DFT results

[r2SCAN] Mg3Hf2ZrN6 in C2/m, monoclinic, at 300 K: κ_L along a in a single 100 nm grain = 8.4 W/m-K, lattice thermal conductivity along the b axis within a single 100 nm grain = 8.0 W/m-K, κ_L along c in a single 100 nm grain = 4.5 W/m-K
[r2SCAN+U] MgCoF6 in R-3, rhombohedral, at 600 K: κ_L along a in a single 100 nm grain = 3.2 W/m-K, lattice thermal conductivity along the b axis within a single 100 nm grain = 3.2 W/m-K, κ_L along c in a single 100 nm grain = 4.2 W/m-K